Simulation summary

| compound | symmetry | theory | result |
|---|---|---|---|
| ZrTi3Sb2 | Pmc21 | DFT-r2SCAN | plasma frequency 1.99 eV; rms Fermi velocity 2.46 ×10⁵ m/s; resistivity times mean free path 32.7 ×10⁻¹⁶ Ω m²; lowest plasma frequency 1.72 eV; highest plasma frequency 2.41 eV; resistivity times mean free path along best axis 24.4 ×10⁻¹⁶ Ω m² |
| Nb5Si3 | I4/mcm | DFT-r2SCAN | plasma frequency 3.64 eV; rms Fermi velocity 4.73 ×10⁵ m/s; resistivity times mean free path 18.3 ×10⁻¹⁶ Ω m²; lowest plasma frequency 3.61 eV; highest plasma frequency 3.70 eV; resistivity times mean free path along best axis 17.6 ×10⁻¹⁶ Ω m² |
| NiPd12Pt3 | P4/mmm | DFT-r2SCAN | plasma frequency 5.34 eV; rms Fermi velocity 3.40 ×10⁵ m/s; resistivity times mean free path 7.80 ×10⁻¹⁶ Ω m²; lowest plasma frequency 4.88 eV; highest plasma frequency 5.56 eV; resistivity times mean free path along best axis 7.17 ×10⁻¹⁶ Ω m² |
| Sc2NiAl | P4/mmm | DFT-r2SCAN | plasma frequency 3.76 eV; rms Fermi velocity 4.12 ×10⁵ m/s; resistivity times mean free path 15.6 ×10⁻¹⁶ Ω m²; lowest plasma frequency 2.16 eV; highest plasma frequency 4.34 eV; resistivity times mean free path along best axis 12.2 ×10⁻¹⁶ Ω m² |
| CaLa2Zn2 | Cmcm | DFT-r2SCAN | plasma frequency 2.62 eV; rms Fermi velocity 2.65 ×10⁵ m/s; resistivity times mean free path 21.5 ×10⁻¹⁶ Ω m²; lowest plasma frequency 2.12 eV; highest plasma frequency 2.84 eV; resistivity times mean free path along best axis 18.4 ×10⁻¹⁶ Ω m² |
| TaVP | Pnma | DFT-r2SCAN | plasma frequency 4.31 eV; rms Fermi velocity 4.21 ×10⁵ m/s; resistivity times mean free path 11.7 ×10⁻¹⁶ Ω m²; lowest plasma frequency 3.97 eV; highest plasma frequency 4.91 eV; resistivity times mean free path along best axis 9.22 ×10⁻¹⁶ Ω m² |
| LaCuAgIn | F-43m | DFT-r2SCAN | plasma frequency 4.23 eV; rms Fermi velocity 6.47 ×10⁵ m/s; resistivity times mean free path 18.5 ×10⁻¹⁶ Ω m² |
| BiRh2Te2 | P63/mmc | r2SCAN+rVV10 | plasma frequency 4.28 eV; rms Fermi velocity 6.34 ×10⁵ m/s; resistivity times mean free path 17.5 ×10⁻¹⁶ Ω m²; lowest plasma frequency 3.01 eV; highest plasma frequency 4.79 eV; resistivity times mean free path along best axis 13.8 ×10⁻¹⁶ Ω m² |
| Y3MgAg3In2 | Amm2 | DFT-r2SCAN | plasma frequency 3.67 eV; rms Fermi velocity 4.34 ×10⁵ m/s; resistivity times mean free path 17.4 ×10⁻¹⁶ Ω m²; lowest plasma frequency 2.73 eV; highest plasma frequency 5.05 eV; resistivity times mean free path along best axis 9.74 ×10⁻¹⁶ Ω m² |
| LaY3Pd2 | Pmc21 | DFT-r2SCAN | plasma frequency 2.13 eV; rms Fermi velocity 2.20 ×10⁵ m/s; resistivity times mean free path 26.3 ×10⁻¹⁶ Ω m²; lowest plasma frequency 1.76 eV; highest plasma frequency 2.58 eV; resistivity times mean free path along best axis 19.6 ×10⁻¹⁶ Ω m² |
| Mg5Pd3 | P-62m | DFT-r2SCAN | plasma frequency 6.18 eV; rms Fermi velocity 8.37 ×10⁵ m/s; resistivity times mean free path 11.8 ×10⁻¹⁶ Ω m²; lowest plasma frequency 5.59 eV; highest plasma frequency 6.46 eV; resistivity times mean free path along best axis 11.7 ×10⁻¹⁶ Ω m² |
| YPdPtZn | R3m | DFT-r2SCAN | plasma frequency 5.02 eV; rms Fermi velocity 6.60 ×10⁵ m/s; resistivity times mean free path 13.9 ×10⁻¹⁶ Ω m²; lowest plasma frequency 3.70 eV; highest plasma frequency 5.57 eV; resistivity times mean free path along best axis 11.6 ×10⁻¹⁶ Ω m² |